Calculated properties

MnFe4N5 (R3m) by r²SCAN -> unit cell volume (hexagonal axes, Z = 3) 326.4 Å³
CdZn5O6 (Cm) by PBE -> unit-cell volume (24 atoms) 311.8 Å³